{"formula": "silver(001)–C40-type tantalum disilicide (0001) interface", "xc": "r2SCAN+rVV10", "ideal work of separation (W_sep) [J/m^2]": 2.30, "work of adhesion (capped at twice the metal surface energy) [J/m^2]": 2.30, "equilibrium contact angle [deg]": 39, "interlayer distance at the interface [Å]": 2.28}
{"formula": "MgPd7Sb2", "sg": "I4/mmm", "xc": "r2SCAN", "4d orbital population per Pd atom (occupied states)": 9.4, "barycentre of the filled part of the Pd 4d band referenced to the Fermi energy [eV]": -2.93, "5s orbital population per Sb atom (occupied states)": 1.6, "barycentre of the filled part of the Sb 5s band referenced to the Fermi energy [eV]": -10.16, "5p orbital population per Sb atom (occupied states)": 3.2, "barycentre of the filled part of the Sb 5p band referenced to the Fermi energy [eV]": -4.17}
{"formula": "Mn3FeB2", "sg": "Fmm2", "case": "double counting: fixed, bands: r2scan, kelvin: 600", "xc": "r2SCAN+DMFT at 600 K with a fixed double counting, paramagnetic", "gap in the paramagnetic DMFT spectral function [eV]": 0.0, "largest persistent on-site moment along one axis in the paramagnetic DMFT solution [Bohr magnetons]": 1.04, "maximum instantaneous local moment along a single axis (DMFT) [Bohr magnetons]": 2.24}
{"formula": "VMnIrPt", "sg": "Pmmm", "xc": "r2SCAN", "remark": "doubtful", "bulk modulus K [GPa]": 201}